DFT results

Crystal; Symmetry; System; Functional; Remark; Result; expt.
monolayer GaTe on VSe2; -; -; r²SCAN+rVV10 with HSE06 band edges; this method failed a lab check: a barrier's change between two contacts, against spectra; "n-type SBH 1.417 eV; p-type SBH 0.705 eV"; -
chalcopyrite CuAlTe2; -; -; r²SCAN+rVV10; -; "shear elastic modulus 27.1 GPa; Young's modulus (Y) 70.5 GPa; Poisson's coefficient ν 0.30; theoretical density 5.31 g/cm3; bulk modulus B 58.8 GPa; elastic anisotropy (universal index) 0.70"; density = 5.5 g/cm³ (chalcopyrite)
monoclinic CuP2; P21/c, no. 14; -; r2SCAN meta-GGA; -; "C11 176 GPa; C12 66.8 GPa; C13 74.5 GPa; C22 165 GPa; C23 66.0 GPa; C33 143 GPa"; -
monoclinic ZrO2; -; complex of an O self-interstitial and Si substituting for Zr; PBE0; the host may rearrange around Si_Zr–O_i(+2); double donor level (+2/+1) above Ev 1.40 eV; -
chalcopyrite CuInSe2; I-42d; -; r2SCAN meta-GGA; -; "length of lattice vector a 5.804 angstrom; cell length c 11.67 angstrom; theoretical density 5.681 g/cm3; average nearest-neighbor distance ⟨dNN⟩ 2.472 angstrom; average nearest-neighbor distance around Se (CN = 4) 2.522 angstrom"; a = 5.8, c = 11.5 Å (chalcopyrite), density = 5.77 g/cm³ (chalcopyrite)
zinc-blende ZnSe; F-43m; -; r2SCAN meta-GGA; -; "length of lattice vector a 5.665 angstrom; theoretical density 5.274 g/cm3; average nearest-neighbor distance ⟨dNN⟩ 2.453 angstrom; minimum distance from Zn to any other atom 2.453 angstrom"; a = 5.668 Å (300 K), density = 5.26 g/cm³ (300 K)
cubic RbMg4Mn6O15(100) slab; Im-3m, no. 229; top layer RbMn4O7, then 4 O; r2SCAN meta-GGA; -; vacuum work function 4.4 eV; -
orthorhombic Li2B2S5; Cmcm, no. 63; -; r2SCAN meta-GGA; -; incompressibility 21 GPa; -
triclinic Ag3InF8; P1, no. 1; -; r²SCAN shifted to the HSE06 gap; -; "calculated E_onset − Eg 0.05 eV; direct absorption edge (α = 10 μm⁻¹) 0.95 eV; maximum theoretical PV efficiency for a 0.5-micrometer-thick absorber (direct absorption only) 26.9 %"; -
triclinic C10H8F2O2; P-1, no. 2; -; r²SCAN+rVV10; -; "average Bader volume per C atom 8.0 Å^3; average Bader volume per H atom 5.9 Å^3; average Bader volume per O atom 15.7 Å^3; average Bader volume per F atom 15.6 Å^3"; -
tetragonal La2MgAlN; P4/mmm, no. 123; -; r2SCAN meta-GGA; -; "intensity reflection coefficient at 450 nm 49 %; intensity reflection coefficient at 550 nm 51 %; intensity reflection coefficient at 633 nm 51 %; intensity reflection coefficient at 650 nm 50 %"; -
rhombohedral Bi2Sb2STe5; R3m, no. 160; uniaxial strain ε = +2% along [11-20]; PBEsol0; -; calculated Eg (direct) 1.191 eV; -
triclinic CsHg4Ga5Se12; P1, no. 1; -; r²SCAN+rVV10; -; mean atomic volume 27 Å3/atom; -
monoclinic Ca5MgTeS5; Cm, no. 8; -; SevenNet-l3i5 (machine-learned potential); -; mean atomic volume 24 Å3/atom; -
TmP5; P21/m; (010) surface, ending in half a plane of TmP over P, from the bulk band edges; HSE06 hybrid DFT; 4f levels left out; valence band maximum below the vacuum level 5.2 eV; -
trigonal BiRhTiO6; P312, no. 149; -; r2SCAN meta-GGA; -; "u_rms,∥c(O, 298 K) 0.091 angstrom; rms vibrational amplitude of oxygen in a direction perpendicular to c at 298 K 0.079 angstrom"; -
monoclinic Na3AmV2O8; P21/c, no. 14; -; r2SCAN meta-GGA; -; abs(m_spin) on Am (SOC) 5.19 μ_B; -
tetragonal Ti4O5; I4/m, no. 87; -; r²SCAN+U; -; mean atomic volume 11 Å3/atom; -
trigonal RbNaTaBr6; P-31c, no. 163; -; r²SCAN+rVV10; -; "depth of the opposite-spin VBM below the overall VBM 2.44 eV; absolute difference between majority- and minority-spin CBM energies 0.42 eV"; -
orthorhombic ZnTe5; Cmmm, no. 65; -; HSE06 hybrid DFT; -; calculated VBM–CBM gap 0.0 eV; -
tetragonal Sr3SnBr4F4; P4mm, no. 99; -; r2SCAN meta-GGA; -; "electron effective mass in the ab plane 0.58 m0; me* along c 4.2 m0"; -
Hf2Co21B6; Fm-3m; -; r²SCAN + spin-orbit coupling; -; orbital moment per Hf atom (M ∥ a) -0.015 μ_B; -
RbCuBr3; I4/mmm; -; r²SCAN+rVV10; -; "u_rms,∥c(Rb, 298 K) 0.182 angstrom; rms vibrational amplitude of rubidium in a direction perpendicular to c at 298 K 0.169 angstrom; u_rms,∥c(Cu, 298 K) 0.139 angstrom; rms vibrational amplitude of copper in a direction perpendicular to c at 298 K 0.135 angstrom; u_rms,∥c(Br, 298 K) 0.164 angstrom; rms vibrational amplitude of bromine in a direction perpendicular to c at 298 K 0.160 angstrom"; -
monoclinic HgScI3; C2/m, no. 12; -; r²SCAN+rVV10; -; "⟨q_Bader⟩(Hg) 0.00 e; ⟨q_Bader⟩(Sc) 1.79 e; ⟨q_Bader⟩(I) -0.60 e"; -